First-principles data

| compound | space group | method | result |
|---|---|---|---|
| S4TiW | #194 | r²SCAN+rVV10 | magnetic moment per formula unit 0.00 μB |
| ClHgO2Tl | #12 | HSE | magnetic moment 0.00 μB per formula unit |